Computed values

r2SCAN+rVV10 run on Sr5CaBi4 (C2/m) finished: color coordinate L* = 68, a* = -1, CIELAB b* = -2, CIELAB chroma = 2
r2SCAN+rVV10 run on LaHf4Se8 (R-3m) finished: atomic volume = 26.1 Å3/atom
r2SCAN+D3(BJ) run on Cs4RuO4 (I4/m), (100) surface plane, 4.3 Å thick film (remark: not the ground state; doubtful: it includes the strain energy of another functional's geometry) finished: specific surface energy = 0.43 J m-2
r2SCAN shifted to the HSE06 gap run on NaTl3Be2F8 (P-3m1) finished: refractive index at 589 nm (E ⊥ c) = 1.74, n (E ∥ c, λ = 589 nm) = 1.73
r2SCAN run on Hf4MoPd3 (P4/mmm), neutral Mo-on-Hf antisite (Mo(Hf)) (8-fold site), simulation box of 32 atoms finished: density of states within about 0.4 eV of the Fermi energy = 0.796 states/eV per atom
r2SCAN+U+rVV10 run on Zn2MnSnO6 (R3) finished: maximum magnetic moment on an individual atom = 2.65 Bohr magnetons, μ_0M = 0.33 T, lowest energy among non-FM spin configurations, referenced to FM = 1 meV per magnetic atom
r2SCAN run on Ag2CdZn3Ga2S8 (P1), (001) surface plane, outermost layer S, subsurface 2 Zn, from the bulk band edges finished: surface IP = 6.32 eV
r2SCAN run on La2CF2 (P-3m1) finished: effective mass of conduction electrons within the a–b plane = 0.67 m_e, electron effective mass m_e* along the c direction = 0.93 m_e
r2SCAN run on HfAu6Zn5 (P2/m) finished: bare conduction-electron plasma energy E_p = 5.51 eV, smallest principal value of unscreened ħω_p = 4.32 eV, lowest plasmon frequency = 11.99 eV, quasi-static Q_LSPR (−ε_1/ε_2) at 633 nm = 0.62, solar absorptance of an opaque sample = 27 %, visible light transmittance of a 10 nm film = 19 %
r2SCAN run on Li2MgIr (P-43m), (221) surface plane finished: specific surface energy = 1.13 J m-2
PBEsol0 run on NaCuMnTe2 (P3m1) finished: calculated bandgap = 2.32 eV
r2SCAN+rVV10 run on Ti(0001) in contact with B-ended CuAl2-type Ta2B(001) finished: ideal work of separation = 5.27 J m-2, W_ad (capped at 2γ_metal) = 4.81 J m-2, Young contact angle θ_Y = 0 degrees, film–substrate separation = 1.46 Å
r2SCAN+rVV10 with HSE06 band edges run on W7MoSe16 (P-6m2), Nb on Mo's site finished: (-/0) thermodynamic transition level above the valence band edge = 0.09 eV, (-/0) thermodynamic transition level below the conduction band edge = 1.39 eV
r2SCAN+U+rVV10 shifted to the HSE06 gap run on RbYFeBr6 (C2) finished: direct absorption edge (α = 1 μm⁻¹) = 4.24 eV, calculated offset of the absorption onset above the band gap = 0.41 eV, direct absorption edge (α = 10 μm⁻¹) = 5.09 eV, absorption coefficient at 589 nm from direct transitions = 0.00 per μm, ideal solar conversion efficiency of a 0.5 micron thick PV cell without phonon-assisted absorption = 0.0 %
r2SCAN+U shifted to the HSE06 gap run on MnTaV2O8 (Cmmm) finished: long-wavelength refractive index = 2.64, optical permittivity ε_opt = 6.99, optical constant n at 589 nm = 3.05, zero-frequency electronic birefringence Δn(0) = 0.249, optical anisotropy Δn (589 nm) = 0.501, direct absorption edge (α = 1 μm⁻¹) = 2.25 eV
r2SCAN+rVV10 run on monolayer GaS/PdTe2 finished: unrelaxed work of separation W_sep = 0.224 J m-2, vertical separation d_z at the interface = 3.56 Å, contact work function = 4.79 eV, vacuum-level shift ΔE_vac upon sheet adsorption = -0.138 eV
HSE06 run on UHSeI (R3m) finished: calculated smallest valence-to-conduction band separation at the same k-point = 2.33 eV
r2SCAN+rVV10 with HSE06 band edges run on I41/amd Sn(101) contact on Fm-3m Rb2PtCl6(111) (remark: this method failed a lab check: a barrier's change between two metals on one substrate) finished: n-type Schottky barrier height = 0.49 eV, p-type Schottky barrier height = 2.53 eV
r2SCAN run on La3PdZn2 (P4/mmm) finished: bulk modulus = 56.2 GPa
r2SCAN run on Li4Mn3VS8 (R-3m) finished: magnetic moment on the manganese atom = 3.84 Bohr magnetons, magnetic moment on the vanadium atom = 1.77 Bohr magnetons
r2SCAN run on Pt2TaGa (P4/mmm) finished: volume-normalised absorption cross-section of a small spherical particle in water over 400–700 nm = 17 μm²/μm³, volume-normalised absorption cross-section of a small spherical particle in water over 700–1350 nm = 5.1 μm²/μm³
r2SCAN run on Co6Ag3C (Fmmm) finished: bulk modulus B_0 = 147 GPa
r2SCAN run on Al4CON2 (I-42m), (101) surface plane, outermost layer a half-occupied layer of O, subsurface Al finished: specific surface energy = 2.79 J m-2
r2SCAN with HSE06 band edges run on CaNb2O4 (Pbcm), N on O's site, site 8e at 0.01 0.14 0.5, in the growth that favours it most finished: midgap formation energy = 0.14 eV
r2SCAN run on K3Li2RhF9 (P-3m1) finished: average Bader volume of K = 18.0 Å³, average Bader volume of Li = 3.1 Å³, average Bader volume of Rh = 10.2 Å³, average Bader volume of F = 14.5 Å³
r2SCAN run on Ca2Ni3CuSi4 (P-4m2) finished: color coordinate L* = 79, a* = 2, CIELAB b* = 10, CIELAB chroma = 10
r2SCAN run on URh2Zn20 (Fd-3m) finished: magnetic moment on the uranium atom = 2.35 Bohr magnetons, magnetic moment on the rhodium atom = -0.04 Bohr magnetons
HSE06 run on zircon (ZrSiO4), O-site F (F(O)) (remark: shallow levels aren't counted) finished: upper limit of the stable charge-state range = 1 e
r2SCAN+rVV10 run on non-crystalline Zr0.9Al0.1O1.079N0.581 (remark: a learned potential made the glass) finished: mass per unit volume = 5.450 g/cm³, elastic modulus (E) = 149.705 GPa, mean cationic coordination number ⟨CN⟩ = 5.969, bond length (mean) = 2.131 Å, energy of formation = -2.876 eV atom⁻¹
PBEsol run on PbGe2S6 (Fdd2) finished: crystal density = 3.712 g/cm³, average nearest-neighbour interatomic distance = 2.264 Å, unit-cell parameter a = 11.26 Å, cell length b = 24.71 Å, c lattice constant = 7.011 Å
r2SCAN+rVV10 run on In3Te (Imm2) finished: D(E_F) with spin-orbit interaction = 0.31 per eV per atom
r2SCAN+SOC run on HfFe2 (Fd-3m) finished: density of states within about 0.2 eV of the Fermi energy = 0.488 states/eV per atom, maximum local spin moment = 2.229 Bohr magnetons, largest absolute orbital contribution to an atom's magnetic moment = 0.042 Bohr magnetons